{"compound": "tetragonal BaLaH5", "space_group": "I41md", "method": "DFT (r2SCAN)", "cell volume [Å³]": 405.2, "number of formula units Z": 4}
{"compound": "cubic CoCuAs", "space_group": "F-43m", "method": "DFT (LDA)", "cell volume [Å³]": 158.4, "number of atoms in the cell": 12}
{"compound": "tetragonal WRh2Cu", "space_group": "I4/mmm", "method": "r2SCAN+rVV10", "cell volume (Z = 2) [Å³]": 108.1}
{"compound": "monoclinic NaCuP6O16", "space_group": "C2/m", "method": "N12", "cell volume [Å³]": 590.4, "number of formula units Z": 2}
{"compound": "tetragonal CaAc2P2", "space_group": "P4/nmm", "method": "DFT (r2SCAN)", "cell volume (20 atoms) [Å³]": 685.0, "volume per atom [Å³]": 34.25}
{"compound": "tetragonal Cd2SSe", "space_group": "P-4m2", "method": "LAK", "cell volume [Å³]": 113.7, "number of formula units Z": 1}
{"compound": "tetragonal Rb2AsOF5", "space_group": "I4mm", "method": "SevenNet-l3i5 (machine-learned potential)", "cell volume (Z = 2) [Å³]": 342.4}
{"compound": "tetragonal Cs5MnSe4", "space_group": "I-4", "method": "DFT (PBE)", "cell volume [Å³]": 876.2, "number of atoms in the cell": 20}
{"compound": "rhombohedral K3BiF6", "space_group": "R3", "method": "SevenNet-l3i5 (machine-learned potential)", "cell volume (hexagonal axes, Z = 3) [Å³]": 626.7}
{"compound": "tetragonal PtPd3Ni4", "space_group": "I4/mmm", "method": "EAM (force field)", "cell volume [Å³]": 206.8, "number of formula units Z": 2}
{"compound": "trigonal Y3RuTe2", "space_group": "P-3m1", "method": "DFT (r2SCAN)", "cell volume [Å³]": 166.5, "number of formula units Z": 1}
{"compound": "triclinic Lu8CuGe3O20", "space_group": "P1", "method": "DFT (r2SCAN)", "cell volume [Å³]": 425.0, "number of atoms in the cell": 32, "volume per atom [Å³]": 13.28}
{"compound": "trigonal Hf2Te3I", "space_group": "P3m1", "method": "rev-vdW-DF2", "cell volume (6 atoms) [Å³]": 180.5}
{"compound": "galena (PbS)", "method": "DFT (LDA)", "cell volume [Å³]": 198.8, "number of formula units Z": 4}
{"compound": "monoclinic KBiWMoO8", "space_group": "C2", "method": "r2SCAN+rVV10", "cell volume (Z = 2) [Å³]": 341.8}
{"compound": "monoclinic HfW2NbO8", "space_group": "P2/m", "method": "AM05", "cell volume [Å³]": 139.6, "number of formula units Z": 1, "volume per atom [Å³]": 11.63}